{"formula": "tetragonal YNi2GeAs", "sg": "I4mm", "xc": "PET-OMat-S (machine-learned potential)", "elastic constant C44 [GPa]": 56.07, "Poisson's ratio (Hill average)": 0.318, "longitudinal speed of sound in a polycrystal [km/s]": 4.930, "transverse speed of sound in a polycrystal [km/s]": 2.545, "elastic Debye temperature [K]": 335.9}
{"formula": "cubic HfFeCoIn", "sg": "F-43m", "xc": "GGA-PBEsol", "elastic constant C44 [GPa]": 111.0, "Poisson's ratio (Hill average)": 0.267, "longitudinal speed of sound in a polycrystal [km/s]": 5.228, "transverse speed of sound in a polycrystal [km/s]": 2.946, "elastic Debye temperature [K]": 399.9}